AlCo2Cu5 [C2/m] by DFT-PBEsol -> unit-cell volume 181.2 Å³, number of formula units Z 2
Rb3ReH6 [Fm-3m, #225] by BLYP -> unit-cell volume (Z = 4) 759.3 Å³
TiP2 [P4/nmm] by DFT-r2SCAN -> unit-cell volume (6 atoms) 85.68 Å³
NaCaNiH6 [F-43m, #216] by DFT-r2SCAN -> unit-cell volume (36 atoms) 334.1 Å³